DFT results

formula & space group & system & method & surface ionization energy [eV] \\
\hline
Y2CrO6 & C2/c & (110) surface, ending in O (out of 4 O) over O, Cr, O, 3 O (out of 4 O) and Y, from the bulk band edges & HSE06 & 8.86 \\
Cs$_2$MgI$_4$ (cesium magnesium iodide) & #139 & (100) surface plane, d$_{slab}$ = 11.6 Å & PBEsol+D3 & 4.96 \\